First-principles data

1. AlGaPSb (Pmm2), ε_[010] = -1.2%, uniaxial: PBEsol longest distance from Sb to its first shell of neighbours 2.610 Å, mean transverse strain 0.299 %